First-principles data

* Co4Ni4Ir [I4/mmm]: r²SCAN density of states at the Fermi energy including spin-orbit interaction 1.02 per eV per atom, E_coh (SOC) 4.79 eV atom⁻¹
* X1-lutetium oxyorthosilicate, electron carriers: r²SCAN with spin–orbit coupling absolute Seebeck coefficient S(T = 300 K) at doping level N = 1e+18 cm⁻³ -399 μV/K, absolute Seebeck coefficient S(T = 300 K) at doping level N = 1e+19 cm⁻³ -208 μV/K, absolute Seebeck coefficient S(T = 300 K) at doping level N = 1e+20 cm⁻³ -66 μV/K
* Sc3P2Te [P63/mmc]: r²SCAN NN Sc–P separation 2.61 angstrom, NN Sc–Te separation 2.97 angstrom
* Mg3CdO4 [Pmn21], electrons: HSE06 with spin–orbit coupling absolute Seebeck coefficient S(T = 900 K) at doping level N = 1e+18 cm⁻³ -502 μV/K, absolute Seebeck coefficient S(T = 900 K) at doping level N = 1e+19 cm⁻³ -306 μV/K, absolute Seebeck coefficient S(T = 900 K) at doping level N = 1e+20 cm⁻³ -131 μV/K
* amorphous Ge45Te39Se16: r²SCAN+rVV10 (remark: a learned potential made the glass) harmonic lattice specific heat C_V at 500 K 0.259 kJ/(kg K), harmonic lattice specific heat C_V at 600 K 0.260 kJ/(kg K)
* YCuAs2 [P4/nmm]: r²SCAN mean Bader basin volume V_Bader of Y 14.9 Å^3, mean Bader basin volume V_Bader of Cu 13.0 Å^3, mean Bader basin volume V_Bader of As 23.5 Å^3
* Nd3RuO7 [Amm2]: r²SCAN G 62.3 GPa, Young's modulus E 159 GPa, Poisson's ratio 0.27, ρ 6.97 g/cm3, bulk modulus of elasticity 97.3 GPa, universal anisotropy index A^U 1.4
* AlCrGa2O6 [R3, rhombohedral]: PBEsol magnetic moment 0.30 μB per atom